Formula, Space group, Functional, Energy above hull [meV/atom], Cohesive energy [eV/atom], Density [g/cm³]
Rb2BaP4O12, I-4, r2SCAN, 0.0, 5.28, 3.26